First-principles data

PbTiO3 (P63mc) by r²SCAN => unit cell volume (10 atoms) 155.8 Å³, volume per atom 15.58 Å³
Al2GaP3 (P3m1) by PET-OMAD-S+D3(BJ) (machine-learned potential) => unit cell volume (6 atoms) 119.0 Å³